Computed values

trigonal ordered Hf0.8Zr0.2Se2 [#164] was studied in PBE+D3(BJ), where its volume of the unit cell equals 364.0 Å³ and its number of atoms in the cell equals 15.
orthorhombic Ba4NiSbO8 [#65] was studied in r²SCAN+U, where its volume of the unit cell equals 436.5 Å³ and its number of atoms in the cell equals 28.
Within DFT (r2SCAN), TlLa2I2 [R-3m] is found to have a volume of the unit cell (hexagonal axes, Z = 3) of 610.9 Å³.
Within PET-MAD-S 1.6 (machine-learned potential), tetragonal Sr4PbS5 [#139] is found to have a volume of the unit cell of 549.1 Å³ and a number of formula units Z of 2.
Within PET-OMat-S+D3(BJ) (machine-learned potential), In2Ga2AlSb5 [C2221] is found to have a volume of the unit cell of 1249 Å³, a number of formula units Z of 4 and a volume per atom of 31.23 Å³.
Within DFT (r2SCAN), orthorhombic Al5N2PSb2 [#44] is found to have a volume of the unit cell of 343.5 Å³ and a number of formula units Z of 2.
orthorhombic ordered InAs0.75Sb0.25 [#25] was studied in MS-PBEl, where its volume of the unit cell (8 atoms) equals 244.8 Å³ and its volume per atom equals 30.59 Å³.
In2GaAlSb4 [Cm] was studied in DFT (PBE), where its volume of the unit cell equals 532.2 Å³, its number of atoms in the cell equals 16 and its volume per atom equals 33.26 Å³.
monoclinic Li2BiAuSe3 [#9] was studied in r²SCAN+rVV10, where its volume of the unit cell (Z = 4) equals 650.4 Å³.
KTcAgH9 [P-6m2] was studied in DFT (r2SCAN), where its volume of the unit cell (12 atoms) equals 121.3 Å³.
Within SevenNet-0 (machine-learned potential), hexagonal Ge3Hf3N8 [#174] is found to have a volume of the unit cell of 208.6 Å³ and a number of formula units Z of 1.
orthorhombic Rb3TlO2 [#59] was studied in r²SCAN+rVV10, where its volume of the unit cell (12 atoms) equals 323.5 Å³ and its volume per atom equals 26.96 Å³.